Calculated properties

Q: What does r2SCAN+rVV10 give for P63/mmc Mg(0001) on C2/c CaAl4O7(11-1)?
A: The minimum atom–atom distance between film and substrate is 1.97 angstrom.

Task: estimate the r2SCAN+rVV10 result for bcc Na(100) on top of cubic PrN(100).
Answer: minimum atom–atom distance between film and substrate 2.55 angstrom and dipole-induced potential shift at the interface -0.03 eV

Task: estimate the r2SCAN+rVV10 result for trigonal Ta₂C(011̄1) on top of rhombohedral KLuS₂(101̄4).
Answer: minimum atom–atom distance between film and substrate 2.59 angstrom and dipole-induced potential shift at the interface 1.70 eV

Task: estimate the r2SCAN+rVV10 result for NaTl-type LiGa(110) on top of c-BN(110).
Answer: minimum atom–atom distance between film and substrate 1.98 angstrom and dipole-induced potential shift at the interface -0.957 eV

Q: What does r2SCAN+rVV10 give for trigonal Ti₃O(0001) on top of hexagonal MoSe₂(0001)?
A: The minimum atom–atom distance between film and substrate is 2.52 angstrom and the dipole-induced potential shift at the interface is 0.201 eV.

Q: What does r2SCAN+rVV10 give for Fd-3m C(111) on P3121 B2O3(01-11)?
A: The minimum atom–atom distance between film and substrate is 1.40 angstrom.

Task: estimate the r2SCAN+rVV10 result for Fd-3m HfW2(110) on F-43m ScAuSn(110).
Answer: minimum atom–atom distance between film and substrate 2.69 angstrom and dipole-induced potential shift at the interface -0.28 eV

Q: What does r2SCAN+rVV10 give for I4/mmm SnF4(001) on F-43m InP(100)?
A: The minimum atom–atom distance between film and substrate is 2.10 angstrom and the dipole-induced potential shift at the interface is 1.45 eV.

Task: estimate the r2SCAN+rVV10 result for orthorhombic W₂C(101) on top of cubic PbS(111).
Answer: minimum atom–atom distance between film and substrate 2.33 angstrom and dipole-induced potential shift at the interface 0.998 eV

Task: estimate the r2SCAN+rVV10 result for trigonal SiO₂(101̄0) on top of SiC(110) (F4̄3m).
Answer: minimum atom–atom distance between film and substrate 1.51 angstrom

Task: estimate the r2SCAN+rVV10 result for cubic HfN(100) on top of orthorhombic BaSiO₃(001).
Answer: minimum atom–atom distance between film and substrate 2.21 angstrom and dipole-induced potential shift at the interface 1.87 eV

Q: What does r2SCAN+rVV10 give for Pm-3m Ti3AlC(100) on Fd-3m CoCr2O4(100)?
A: The minimum atom–atom distance between film and substrate is 1.93 angstrom and the dipole-induced potential shift at the interface is -0.46 eV.

Q: What does r2SCAN+rVV10 give for TiO₂(100) (P4₂/mnm) on top of trigonal GeO₂(101̄1)?
A: The minimum atom–atom distance between film and substrate is 1.77 angstrom.

Task: estimate the r2SCAN+rVV10 result for C2/c Pd5B2(100) on F-43m GaAs(110).
Answer: minimum atom–atom distance between film and substrate 2.39 angstrom and dipole-induced potential shift at the interface -0.14 eV

Task: estimate the r2SCAN+rVV10 result for P63/mmc NbSe2(0001) on Fm-3m Co2MnGa(111).
Answer: minimum atom–atom distance between film and substrate 2.27 angstrom

Task: estimate the r2SCAN+rVV10 result for trigonal SiO₂(011̄1) on top of TiO₂(100) (P4₂/mnm).
Answer: minimum atom–atom distance between film and substrate 1.65 angstrom